Calculated properties

- In2Sb2S3Se3 [R3m]: PET-OMat-S+D3(BJ) (machine-learned potential) lowest optical-branch frequency at the BZ center (negative for an imaginary mode) 23.99 cm^-1
- orthorhombic Ba3Pb2(BO3)3Br [C222_1]: r2SCAN centre of the most intense infrared absorption band 1264 cm^-1, intensity of the strongest IR band 1806 km/mol, total IR intensity 13879 km/mol, maximum polar LO phonon wavenumber 1311 cm^-1
- hexagonal La2PdCuSi2 [P-6m2]: r2SCAN single-crystal elastic constant C11 157 GPa, single-crystal elastic constant C12 77.0 GPa, single-crystal elastic constant C13 54.8 GPa, single-crystal elastic constant C33 137 GPa, single-crystal elastic constant C44 40.8 GPa
- rhombohedral ScInSe2 [R-3m], start: r²SCAN: GW (G₀W₀@r²SCAN) computed bandgap 0.9 eV
- MgZrPt2Sb2 [I-42d]: r2SCAN electron polaron coupling constant α 0.071, polaron binding energy for electrons 1.7 meV, electron-polaron mass m_pol 0.12 mₑ, Fröhlich polaron coupling constant for holes 0.097, hole polaron binding energy 2.4 meV, average longitudinal optical (LO) phonon energy 24 meV
- monoclinic Fe3Si2O8 [P2_1/c]: r²SCAN+U single-crystal elastic constant C11 213 GPa, single-crystal elastic constant C12 69.4 GPa, single-crystal elastic constant C13 89.5 GPa, single-crystal elastic constant C22 259 GPa, single-crystal elastic constant C23 98.9 GPa, single-crystal elastic constant C33 243 GPa
- KUWO6 [Imma]: r²SCAN+U volume per atom 17 Å^3/atom
- orthorhombic ZnAl5 [Amm2]: r2SCAN ω_p 10.85 eV, RMS Fermi velocity 13.8 ×10⁵ m/s, bulk resistivity × electron mean free path 6.08 ×10⁻¹⁶ Ω m², minimum plasma frequency 10.40 eV, maximum plasma frequency 11.45 eV, figure of merit ρλ along the optimal transport axis 5.56 ×10⁻¹⁶ Ω m²
- orthorhombic Mg2NiO3 [Immm], (010) facet, Mg2NiO3 termination above Mg2NiO3, from the bulk band edges: r²SCAN+U E_vac − E_VBM 5.1 eV
- orthorhombic MnFeO3 [Ibca]: r²SCAN+U volume per atom 11 Å^3/atom
- trigonal BaMg2Sb2 [P-3m1], Ba_i: HSE06 (remark: further charges may be stable) ε(2+/+) − E_v 1.27 eV, E_c − ε(2+/+) 0.09 eV, ε(+/0) − E_v 1.34 eV, donor ionization energy (+/0) 0.02 eV
- BaMgPF [P4/nmm], (101) surface, 7.8 Å film: r2SCAN CBM depth below vacuum 2.7 eV